{"formula": "cubic calcium hexafluorozirconate", "xc": "DFT (r2SCAN)", "optical dielectric constant": 1.90, "wavenumber of the lowest optical phonon at the Γ point [1/cm]": 18, "ω_max(Γ) with LO–TO splitting [1/cm]": 629}
{"formula": "CuLuTe2", "sg": "Pnma, orthorhombic", "case": "temperature: 600, bands: hse06, doping: 20", "xc": "Boltzmann transport at a constant relaxation time (r2SCAN's bands fitted to HSE06's, with spin-orbit coupling)", "n-type Seebeck coefficient S (CRTA, n = 10²⁰ cm⁻³, T = 600 K) [μV K⁻¹]": -225, "electron conductivity effective mass m*_c (n = 10²⁰ cm⁻³, T = 600 K) [m₀]": 0.46, "Fermi surface complexity factor at 600 K for an electron concentration of 10²⁰ cm⁻³": 4.6, "doping-optimized n-type power factor at 600 K for a 10 fs scattering time [μW/(cm K²)]": 43.1, "peak thermoelectric power factor (PF) for electrons along the most favorable axis at 600 K with a constant relaxation time of 10 fs [μW/(cm K²)]": 70.9, "n-type PF_best/PF_worst at 600 K and the optimal doping for the best axis": 22.2}